DFT results

Q: What does r2SCAN give for Eu2TmTaO6 [C2/m]?
A: The net moment without the 4f moments of Tm is 14 μB per formula unit and the magnetisation without the 4f moments of Tm is 1.19 T.